First-principles data

Task: estimate the DFT-PBEsol result for TiW2CN2 (P-6m2).
Answer: unit-cell volume (Z = 1) 59.51 Å³